With DFT (LDA), we obtain for CoFeInTi (space group F4̄3m) a unit cell volume (Z = 4) of 206.1 Å³.
With DFT (r2SCAN), we obtain for Ba2Cu2HfS5 (space group C2/m) a cell volume V (20 atoms) of 444.6 Å³.
With DFT (r2SCAN), we obtain for PdPt₇ (space group Fm3̄m) a unit cell volume of 486.7 Å³ and a number of formula units Z of 4.
Calculations on BiRh₃S₆ (space group P2₁) with r²SCAN+rVV10 yield a unit cell volume (80 atoms) of 1486 Å³.